Task: estimate the DFT (r2SCAN) result for monoclinic W2Co3Rh3 [Pm].
Answer: logarithmic derivative of the magnetic moment with respect to volume 2.07 and bulk modulus of elasticity 265 GPa

Task: estimate the DFT (r2SCAN) result for tetragonal Ba5Sr4 [I4/mmm].
Answer: logarithmic derivative of the magnetic moment with respect to volume 0.07 and bulk modulus of elasticity 10.1 GPa

Q: What does DFT (r2SCAN) give for CeIr2Ge2 [P4/nmm]?
A: The logarithmic derivative of the magnetic moment with respect to volume is 1.81 and the bulk modulus of elasticity is 160 GPa.

Q: What does DFT (r2SCAN) give for monoclinic FePt2 [C2/m]?
A: The logarithmic derivative of the magnetic moment with respect to volume is 0.43 and the bulk modulus of elasticity is 217 GPa.

Task: estimate the DFT (r2SCAN) result for Ti4FePd3 [P4/mmm].
Answer: logarithmic derivative of the magnetic moment with respect to volume 3.16 and bulk modulus of elasticity 150 GPa

Q: What does DFT (r2SCAN) give for Y2Si [P-62m]?
A: The logarithmic derivative of the magnetic moment with respect to volume is 0.16 and the bulk modulus of elasticity is 69.9 GPa.

Task: estimate the DFT (r2SCAN) result for orthorhombic Fe5IrAl6 [Cmmm].
Answer: logarithmic derivative of the magnetic moment with respect to volume 1.32 and bulk modulus of elasticity 151 GPa

Task: estimate the DFT (r2SCAN) result for hexagonal Ba3CrS5 [P6_3/mcm].
Answer: logarithmic derivative of the magnetic moment with respect to volume 0.23 and bulk modulus of elasticity 45.6 GPa

Q: What does DFT (r2SCAN) give for MoMnFeAl [F-43m]?
A: The logarithmic derivative of the magnetic moment with respect to volume is 1.49 and the bulk modulus of elasticity is 149 GPa.

Task: estimate the DFT (r2SCAN) result for tetragonal V2MnCo [P4/mmm].
Answer: logarithmic derivative of the magnetic moment with respect to volume 5.45 and bulk modulus of elasticity 186 GPa

Q: What does DFT (r2SCAN) give for cubic Sc2Ir2O7 [Fd-3m]?
A: The logarithmic derivative of the magnetic moment with respect to volume is 0.03 and the bulk modulus of elasticity is 228 GPa.

Task: estimate the DFT (r2SCAN) result for hexagonal Y2Mn12P7 [P-6].
Answer: logarithmic derivative of the magnetic moment with respect to volume 1.26 and bulk modulus of elasticity 88.3 GPa

Task: estimate the r2SCAN+U result for CoGa2IrO8 [Cmmm].
Answer: logarithmic derivative of the magnetic moment with respect to volume 1.10

Task: estimate the DFT (r2SCAN) result for tetragonal YZrCo2 [P4/mmm].
Answer: logarithmic derivative of the magnetic moment with respect to volume 1.25 and bulk modulus of elasticity 100 GPa

Q: What does DFT (r2SCAN) give for tetragonal MgCo2P2 [I4/mmm]?
A: The logarithmic derivative of the magnetic moment with respect to volume is 2.40 and the bulk modulus of elasticity is 153 GPa.

Task: estimate the DFT (r2SCAN) result for Sc2Sb [I4/mmm].
Answer: logarithmic derivative of the magnetic moment with respect to volume 4.17 and bulk modulus of elasticity 67.5 GPa